LaScB12 in P4/mmm was studied in r2SCAN, where its formation energy per atom equals -0.4 eV atom⁻¹.

Within r²SCAN+rVV10, BaAg2Sn2 in C2/m (spin polarization neglected) is found to have a formation energy per atom of -0.4 eV atom⁻¹.